First-principles data

We ran r2SCAN on the (100) surface of barium gold silicide (BaAu3Si) in I4mm, #107 (7.0 Å slab) and found that its E_vac − E_F is 3.46 eV.